Simulation summary

[optB88-vdW] D022 zirconium trialuminide (I4/mmm): unit-cell volume (8 atoms) = 144.0 Å³
[r²SCAN] Cu3Zn2O5 (C2/m): unit-cell volume (Z = 2) = 199.6 Å³
[SevenNet-0 (machine-learned potential)] CdAg2Ce (Fm-3m): unit-cell volume = 364.5 Å³, number of formula units Z = 4, volume per atom = 22.78 Å³
[PBE0] NiBa2N2 (Fmmm): unit-cell volume (20 atoms) = 430.2 Å³
[r²SCAN] Zr2Ta2PbSnC3 (P3m1): unit-cell volume (Z = 1) = 142.4 Å³, volume per atom = 15.82 Å³
[Stillinger-Weber (force field)] Cd4SSe2Te (P-4m2): unit-cell volume = 227.2 Å³, number of formula units Z = 1
[vdW-DF-cx] Al3GaO6 (R3): unit-cell volume (hexagonal axes) = 270.1 Å³, number of formula units Z = 3
[GGA-PBE] trigonal tellurium (P3121): unit-cell volume = 105.2 Å³, number of atoms in the cell = 3